First-principles data

Task: estimate the HSE06+D3(BJ) result for HfTi<sub>2</sub>S<sub>6</sub> (P-31m).
Answer: unit cell volume 171.3 Å³, number of atoms in the cell 9 and volume per atom 19.04 Å³

Task: estimate the r2SCAN+U result for MnVO<sub>4</sub> (I4<sub>1</sub>md).
Answer: unit cell volume 229.7 Å³, number of formula units Z 4 and volume per atom 9.570 Å³

Task: estimate the r2SCAN result for ordered NiGa<sub>0.5</sub>Al<sub>0.5</sub> (P4/mmm).
Answer: unit cell volume 47.28 Å³ and number of atoms in the cell 4

Q: What does r2SCAN+rVV10 give for Ca<sub>3</sub>Sc<sub>8</sub>In<sub>3</sub>S<sub>16</sub> (P6<sub>3</sub>/mmc)?
A: The unit cell volume (60 atoms) is 1333 Å³.